formula	symmetry	theory	unit-cell volume [Å³]	number of formula units Z
trigonal Ge6SSe3Te2	P3m1	DFT-r2SCAN	294.7	1